DFT results

compound; symmetry; functional; remark; result
Na3 Nb1 O4; No. 217; r²SCAN; -; "unit-cell volume 771.2 Å³; number of atoms in the cell 64; volume per atom 12.05 Å³"
D022 VAl₃; -; GGA-PBEsol; -; "unit-cell volume 115.4 Å³; number of formula units Z 2"
ZrSSe; P3m1; rVV10; -; "cell volume V 73.64 Å³; number of formula units Z 1"
Cs3 Na3 Sb2; No. 156; GGA-PBEsol; -; "unit cell volume 332.8 Å³; number of formula units Z 1"
As1 Ni2 Sb1; No. 187; GGA-PBEsol; -; "unit-cell volume 61.55 Å³; number of formula units Z 1"
C2 Cr1 Mo1 Ti1 V1; No. 99; GGA-PBEsol; -; unit cell volume (6 atoms) 65.48 Å³
Ca1 Ge2; No. 65; revTPSS; -; "volume of the conventional unit cell (Z = 2) 137.6 Å³; volume per atom 22.93 Å³"
Au1 Mn2 Ni1 Sb2; No. 160; PET-OMat-S (machine-learned potential); -; "unit cell volume (hexagonal axes) 355.6 Å³; number of formula units Z 3; volume per atom 19.75 Å³"
Cl2 F2 Pb1 Sr1; No. 99; HSEsol; -; unit cell volume (6 atoms) 116.6 Å³
rhombohedral Bi; R-3m; PET-OMAD-S (machine-learned potential); -; "unit cell volume (hexagonal axes) 206.5 Å³; number of atoms in the cell 6"
MgRu6P4; P-6m2; r2SCAN+rVV10; -; "volume of the conventional unit cell (11 atoms) 148.3 Å³; volume per atom 13.48 Å³"
Co1 Ge4 Pt7; No. 6; GGA-PBEsol; doubtful: it relaxed to a cell whose proportions differ from the given one's by over 8%; "unit cell volume 176.3 Å³; number of atoms in the cell 12"